Calculated properties

With PBE, we obtain for CsScS₂ (R-3m) a total magnetic moment per formula unit of 0.00 μB.

With r2SCAN, we obtain for FeCo₃Pt₂ (P2/m) (remark: another spin order may be lower) a total magnetic moment per formula unit of 9.66 μB.